Formula; Symmetry; Functional; Result
hexagonal Ga2Ni3Zn; P6/mmm; r2SCAN meta-GGA; "unit-cell volume 83.16 Å³; number of atoms in the cell 6"
Sc4TaNb3O16; C2; r2SCAN meta-GGA; "volume of the unit cell 563.0 Å³; number of atoms in the cell 48; volume per atom 11.73 Å³"
tetragonal CuKO4Ra2; I4/mmm; r2SCAN meta-GGA; "volume of the unit cell (Z = 2) 288.2 Å³; volume per atom 18.01 Å³"
orthorhombic Al3Ge2Sr3; Cmcm; r2SCAN meta-GGA; "conventional cell volume 873.6 Å³; number of formula units Z 4; volume per atom 27.30 Å³"
rhombohedral MgPb2Te4Zn; R3m; DFT (PBEsol); "cell volume (hexagonal axes) 883.2 Å³; number of formula units Z 3"
tetragonal Ca14HgO16Zn; P4/mmm; HSE06 hybrid DFT; "unit cell volume 434.6 Å³; number of formula units Z 1"
CsTaO3; Pm-3m; DFT-LDA; unit cell volume (Z = 1) 67.03 Å³
tetragonal CdK2SiTe4; I-42m; r2SCAN+rVV10; volume of the unit cell (16 atoms) 519.7 Å³
monoclinic HfO2; P21/c; SevenNet-l3i5 (machine-learned potential); "unit-cell volume (Z = 4) 140.3 Å³; volume per atom 11.69 Å³"
rhombohedral Mn5O12Sb2; R-3; r2SCAN meta-GGA; "unit cell volume (hexagonal axes, Z = 3) 623.6 Å³; volume per atom 10.94 Å³"
monoclinic ordered Sc0.5Al0.5N; C2/m; DFT (PBEsol); "volume of the unit cell 236.4 Å³; number of atoms in the cell 24"
CuPt-ordered In0.5Ga0.5Sb; -; DFT-LDA; "cell volume (hexagonal axes, 12 atoms) 368.9 Å³; volume per atom 30.74 Å³"
Ti4GaC3Te; R3m; r2SCAN meta-GGA; "unit cell volume (hexagonal axes) 363.4 Å³; number of formula units Z 3"
tetragonal Al2Ni3Zn; P4/mmm; PET-OMat-S (machine-learned potential); "cell volume V 72.09 Å³; number of atoms in the cell 6"
Ni6PtPd; Cm; EAM (force field); "unit cell volume 561.9 Å³; number of atoms in the cell 48; volume per atom 11.71 Å³"
ZnSe; P63/mmc; DFT (PBEsol); cell volume (4 atoms) 73.78 Å³